First-principles data

1. SrPdV2O8 in P-3m1, trigonal: r²SCAN electron DOS effective mass 24 m0, effective density of states in the conduction band at 300 K 3e+21 per cm³, E_CB2 − E_CB1 0.00 eV, effective mass of a hole (m*_h) 2.9 m0, hole density-of-states effective mass 6.1 m0, effective density of states in the valence band at 300 K 3.8e+20 per cm³
2. LaMg2NbN4 in Pmn21, C on N's site, site 2a at 0 0.14 0.53: r2SCAN with HSE06 band edges PL FWHM (300 K, electron capture, initial charge 0) 0.44 eV
3. In3Se in Cmmm, orthorhombic: r2SCAN+rVV10 real part of the dielectric constant at a wavelength of 633 nm -6.0, ε_2 at 633 nm 17
4. AgZn2MnSe4 in I-42m, tetragonal: r²SCAN Ag magnetic moment -0.08 μB, Mn magnetic moment 4.02 μB, Se magnetic moment -0.07 μB
5. vanadium tetrachloride (VCl4) in P-1, triclinic: r2SCAN+U+rVV10 (remark: Some of its fitted couplings may be false, so none of these values can be relied on) magnetic transition temperature (MFA) 8.2 K, Θ_CW 8.0 K, bandwidth of the spin-wave dispersion 8.2 meV
6. Fe4Co3PtB4 in Amm2, orthorhombic: GGA-PBEsol calculated VBM–CBM gap 0.00 eV
7. ZrTi2Ga4 in I4/mmm, (100) surface, ending in 2 Ga over ZrTi2: r²SCAN average surface stress (f_xx + f_yy)/2 (positive in tension) 3.1 N/m
8. Tl3NbSe4 in I-43m, cubic: HSE calculated minimum direct band gap 2.61 eV, calculated band gap including spin-orbit coupling 2.25 eV, calculated min. direct gap (incl. SOC) 2.42 eV
9. RbAgPuSe3 in Cmcm, orthorhombic: r2SCAN+rVV10 m_e* 8.70 m0
10. CsHgAlF6 in Imma, orthorhombic: r2SCAN shifted to the HSE06 gap threshold energy for direct absorption of 1 per micrometer 5.64 eV, calculated E_onset − E_g 1.06 eV, threshold energy for direct absorption of 10 per micrometer 6.25 eV, absorption coefficient at 589 nm from direct transitions 0.00 per μm, ideal solar conversion efficiency of a 0.5 micron thick PV cell without phonon-assisted absorption 0.0 %
11. zirconium germanate (ZrGeO4) in Cm, monoclinic: HSE calculated VBM–CBM gap 4.83 eV
12. C11H15NO7S2V in P-1, triclinic: r2SCAN+rVV10 m_e* 12.00 m0
13. IST (In3SbTe2) in P-3m1, trigonal: r2SCAN+rVV10 In–Sb nearest-neighbor distance 2.99 Å, In–Te nearest-neighbor distance 3.08 Å
14. Ru2Rh4In5Ga in I4mm, tetragonal, +2% uniaxial deformation along [110]: r²SCAN calculated VBM–CBM gap 0.00 eV
15. Ca2LaCu2Zn2Si4 in Immm, orthorhombic: r²SCAN resistivity × MFP, worst axis 54.5 ×10⁻¹⁶ Ω m²
16. SrMnSbO6 in P312, trigonal: r2SCAN+U calculated band gap including spin-orbit coupling 0.00 eV
17. strontium tetraphosphate (Sr3P4O13) in P-1, triclinic, electron carriers: HSE06+SOC largest ratio of power factor to scattering time at 300 K 2.9 ×10¹⁰ W/(m K² s), largest ratio of power factor to scattering time at 600 K 8.1 ×10¹⁰ W/(m K² s), largest ratio of power factor to scattering time at 900 K 15 ×10¹⁰ W/(m K² s)
18. InAs0.8125Sb0.1875/InAs on InAs0.8125Sb0.1875(001): HSE06+SOC CBO (second layer − the first layer) -0.059 eV, VBO (first layer − the second layer) 0.119 eV, calculated energy gap of the first layer 0.109 eV, calculated energy gap of the second layer 0.169 eV
19. Rb2LiCrS4 in Fddd, orthorhombic: r2SCAN+SOC orbital magnetic moment of chromium with spins along the a axis -0.015 μB, Cr orbital moment for magnetization along the b axis -0.014 μB
20. bismuth selenite (Bi2(SeO3)3) in P21/c, monoclinic: r²SCAN non-SOC r2SCAN band gap 3.98 eV
21. Mg4Mn4Sn3Ge in I4mm: PET-OMat-S (machine-learned potential) G_Hill 26.24 GPa, modulus of elasticity (Hill average) 66.24 GPa, C11 93.62 GPa, C12 9.77 GPa, C13 27.42 GPa, C33 106.1 GPa
22. AgTaWO6 in R3, rhombohedral: r²SCAN 2p-projected electron count per O site in the occupied bands 4.9, occupied O 2p band centre relative to the VBM -3.16 eV
23. SrRhO in P42/mmc, tetragonal: GGA-PBEsol formation energy from the elements -1.28 eV/atom
24. SrSn3Cl8 in Pm-3m: HSE calculated VBM–CBM gap 3.47 eV